Simulation summary

| Crystal | Space group | Theory | Remark | Result |
|---|---|---|---|---|
| Ni2AgAl2 | R-3m | DFT-PBEsol | - | unit cell volume (hexagonal axes) 200.9 Å³; number of formula units Z 3 |
| ScOs2Si2 | I4/mmm | DFT-r2SCAN | - | volume of the conventional unit cell (10 atoms) 158.6 Å³ |
| rhombohedral Y<sub>3</sub>Cu<sub>2</sub>Zn<sub>2</sub>P<sub>5</sub> | R-3m | DFT-r2SCAN | - | volume of the unit cell (hexagonal axes) 668.9 Å³; number of atoms in the cell 36 |
| Pb5STe4 | C2/m | DFT-PBEsol | - | cell volume 632.8 Å³; number of atoms in the cell 20 |
| monoclinic Gd(NO<sub>3</sub>)(OH)<sub>2</sub> | P2<sub>1</sub> | BLYP | - | volume of the unit cell 200.5 Å³; number of atoms in the cell 18 |
| Be4ReGa | F-43m | SevenNet-l3i5 (machine-learned potential) | - | conventional cell volume (Z = 4) 241.0 Å³ |
| tetragonal BaLa<sub>2</sub>CoS<sub>5</sub> | I4/mcm | DFT-r2SCAN | - | cell volume (36 atoms) 867.2 Å³ |
| triclinic RbCrI<sub>3</sub> | P-1 | r2SCAN+rVV10 | - | volume of the unit cell (Z = 2) 375.7 Å³ |
| orthorhombic K<sub>2</sub>Cu<sub>2</sub>Te<sub>5</sub> | Cmcm | r2SCAN+rVV10 | - | cell volume V 1043 Å³; number of formula units Z 4; volume per atom 28.97 Å³ |
| hexagonal MoMnGe | P-62m | DFT-PBEsol | - | unit cell volume (9 atoms) 121.4 Å³ |
| orthorhombic SrIr<sub>2</sub>B<sub>2</sub> | Fddd | DFT (LDA) | - | unit cell volume (Z = 8) 595.9 Å³ |
| orthorhombic Sc<sub>2</sub>ZrGa | Pmmm | PET-OMat-S (machine-learned potential) | - | volume of the unit cell (4 atoms) 84.67 Å³ |
| tetragonal BaCu<sub>2</sub>P<sub>2</sub> | I4/mmm | DFT-r2SCAN | - | unit cell volume 179.7 Å³; number of atoms in the cell 10 |
| rhombohedral Tl<sub>2</sub>SrPbBr<sub>6</sub> | R3 | r2SCAN+rVV10 | - | cell volume (hexagonal axes, 30 atoms) 1129 Å³ |
| V2Ir3Al | P4/mmm | mBEEF | - | conventional cell volume (6 atoms) 79.54 Å³ |
| triclinic Au<sub>9</sub>Si<sub>2</sub>O<sub>8</sub>(NO<sub>3</sub>) | P1 | DFT-r2SCAN | - | cell volume V 348.0 Å³; number of atoms in the cell 23; volume per atom 15.13 Å³ |
| AlIn6GaN8 | P3m1 | PET-OMAD-S (machine-learned potential) | - | volume of the unit cell 229.8 Å³; number of formula units Z 1 |
| 19H-carborundum | - | DFT-PBE | - | cell volume V (Z = 19) 398.4 Å³ |
| monoclinic WGeSi | Cm | DFT-r2SCAN | - | unit-cell volume 256.3 Å³; number of atoms in the cell 18 |
| trigonal Al<sub>3</sub>N<sub>2</sub>As | P3m1 | PET-MAD-S 1.6 (machine-learned potential) | - | unit cell volume (6 atoms) 81.85 Å³ |
| orthorhombic Nb<sub>8</sub>Pt | Fmmm | DFT-PBEsol | - | volume of the conventional unit cell 617.0 Å³; number of atoms in the cell 36; volume per atom 17.14 Å³ |
| monoclinic LiBeSi<sub>3</sub>N<sub>5</sub> | P2<sub>1</sub> | DFT-r2SCAN | - | unit cell volume 180.2 Å³; number of atoms in the cell 20 |
| tetragonal YHfCu<sub>2</sub> | P4/mmm | DFT-r2SCAN | - | unit cell volume 74.89 Å³; number of atoms in the cell 4; volume per atom 18.72 Å³ |
| tetragonal KYNb<sub>2</sub>O<sub>6</sub> | P4/mmm | DFT-r2SCAN | - | conventional cell volume (Z = 1) 128.2 Å³ |
| CoGe4 | P3121 | BEEF-vdW | - | unit-cell volume (15 atoms) 253.5 Å³ |
| cubic TiCo<sub>4</sub>Cu | F-43m | DFT (LDA) | - | volume of the unit cell (24 atoms) 264.8 Å³ |
| hexagonal CsSrHg<sub>4</sub> | P6/mmm | DFT-r2SCAN | - | unit cell volume 209.0 Å³; number of formula units Z 1; volume per atom 34.83 Å³ |
| I-aurous bromide | - | r2SCAN+rVV10 | - | volume of the conventional unit cell (Z = 8) 441.1 Å³; volume per atom 27.57 Å³ |
| Ti2MnPt2CuSn2 | P-4m2 | DFT-r2SCAN | doubtful | cell volume 129.8 Å³; number of atoms in the cell 8; volume per atom 16.22 Å³ |
| tetragonal MgHfN<sub>2</sub> | I4<sub>1</sub>/amd | r2SCANh | - | cell volume V 177.9 Å³; number of formula units Z 4; volume per atom 11.12 Å³ |
| hexagonal Ni<sub>2</sub>Sn | P6<sub>3</sub>/mmc | DFT-PBEsol | - | volume of the unit cell 80.73 Å³; number of formula units Z 2 |
| cubic Ca2Sn | Fm-3m | DFT-HSE06 | - | volume of the conventional unit cell (12 atoms) 432.9 Å³ |